Bi₂ScCrO₆ in P2₁/c, monoclinic
functional: r²SCAN+U
bulk modulus: 178 GPa

NaCl (110) (Fm3̄m) on Se (101̄0) (P3₁21)
functional: r²SCAN+rVV10 with HSE06 band edges
valence offset (film less substrate): -2.23 eV
conduction offset (film less substrate): 2.88 eV

AmCl₃ in P6₃/m, hexagonal
functional: r²SCAN
bulk over shear modulus: 1.92
longitudinal sound speed: 3.39 km/s
transverse sound speed: 1.88 km/s
mean sound speed: 2.09 km/s
Debye temperature: 212 K
minimum lattice thermal conductivity: 0.46 W/(m K)

iron-hafnium-chromium glass (76 at.% Fe, 16 at.% Hf and 8 at.% Cr)
functional: r²SCAN
remark: a learned potential made the glass
density: 9.22 g/cm³